First-principles data

GGA-PBE gives rock-salt BaS (Fm-3m) a cell volume of 268.4 Å³ and a number of atoms in the cell of 8.
r2SCAN meta-GGA predicts that TbAu2Pb5 (P4/nmm, No. 129) has a unit-cell volume (16 atoms) of 439.0 Å³ and a volume per atom of 27.44 Å³.
r2SCAN meta-GGA predicts that alpha-Sn (Fd-3m) has a conventional cell volume (8 atoms) of 281.5 Å³ and a volume per atom of 35.19 Å³.
GGA-PBE gives SnSi5 (P3m1, No. 156) a unit cell volume of 136.5 Å³ and a number of formula units Z of 1.
r2SCAN meta-GGA gives Sr3RhN3 (P6_3/m, No. 176) a unit cell volume (Z = 2) of 270.2 Å³.
GGA-PBEsol gives NiAu5Ag2 (I4/mmm) a conventional cell volume of 256.9 Å³ and a number of atoms in the cell of 16.
GGA-PBE predicts that WV2 (Fd-3m, No. 227) has a unit cell volume (24 atoms) of 341.1 Å³.
PET-MAD-S 1.6 (machine-learned potential) predicts that Pb2Cd2SSe3 (Pm) has a unit-cell volume of 202.9 Å³ and a number of atoms in the cell of 8.
DFT-LDA predicts that WO3 (Cmcm, No. 63) has a cell volume of 218.1 Å³, a number of atoms in the cell of 16 and a volume per atom of 13.63 Å³.
r2SCAN meta-GGA gives Sc3ZrO6 (P2_1/m, No. 11) a unit cell volume (20 atoms) of 221.4 Å³.
r²SCAN+rVV10 gives C18H12N2O4 (P-1, No. 2) a unit cell volume of 362.2 Å³, a number of formula units Z of 1 and a volume per atom of 10.06 Å³.
r2SCAN meta-GGA predicts that Ag3OF (P2_1/c, No. 14) has a unit-cell volume (20 atoms) of 300.2 Å³ and a volume per atom of 15.01 Å³.
PET-MAD-S 1.6 (machine-learned potential) predicts that CsYW2O8 (P-3m1, No. 164) has a unit cell volume (Z = 1) of 257.0 Å³.
r2SCAN meta-GGA predicts that Ba2SrO3 (P-3m1, No. 164) has a unit cell volume of 119.2 Å³ and a number of formula units Z of 1.
HISS predicts that Sc4Bi3S (Cmmm, No. 65) has a cell volume of 392.0 Å³ and a number of atoms in the cell of 16.
r2SCAN meta-GGA gives V6NiIr (Pm-3) a conventional cell volume (8 atoms) of 103.8 Å³ and a volume per atom of 12.98 Å³.
MACE-MPA-0 (machine-learned potential) predicts that AlInGa2O6 (R3, No. 146) has a unit cell volume (hexagonal axes) of 312.1 Å³ and a number of formula units Z of 3.
r2SCAN meta-GGA gives FeCoGaGe (F-43m) a conventional cell volume of 190.9 Å³, a number of atoms in the cell of 16 and a volume per atom of 11.93 Å³.
r2SCAN meta-GGA gives Sc7Hf12TiMo4N24 (C2, No. 5) a unit cell volume of 1073 Å³ and a number of formula units Z of 2.
PET-OMat-S (machine-learned potential) predicts that In4N3As (Pmm2) has a unit-cell volume of 150.1 Å³ and a number of atoms in the cell of 8.
r2SCAN meta-GGA gives Li2CdPbO4 (Cmmm, No. 65) a cell volume V of 183.2 Å³ and a number of atoms in the cell of 16.
r2SCAN meta-GGA gives ThCd2 (P6/mmm) a unit cell volume of 76.39 Å³ and a number of formula units Z of 1.
PET-MAD-S 1.6+D3(BJ) (machine-learned potential) predicts that RaSrO2 (R-3m, No. 166) has a unit cell volume (hexagonal axes) of 240.9 Å³ and a number of atoms in the cell of 12.
GGA-PBEsol predicts that LaNdNi4Ge2Sb2 (Imma, No. 74) has a cell volume (40 atoms) of 711.6 Å³.